DFT results

Mg31ZnO32 (Pm-3m); r2SCAN; band center of the strongest IR absorption: 396 cm^-1; IIR of the strongest band: 34920 km/mol; total IR intensity: 38108 km/mol; frequency of the highest polar LO mode: 715 cm^-1
Fe2Sr3O5Cl2 (I4/mmm); r2SCAN+U and HSE06; band center of the strongest IR absorption: 290 cm^-1; IIR of the strongest band: 3712 km/mol; total IR intensity: 8265 km/mol; frequency of the highest polar LO mode: 793 cm^-1
Fe4Sr4O11 (Cmmm); r2SCAN+U and PBEsol+U; band center of the strongest IR absorption: 240 cm^-1; IIR of the strongest band: 4067 km/mol; total IR intensity: 21858 km/mol; frequency of the highest polar LO mode: 701 cm^-1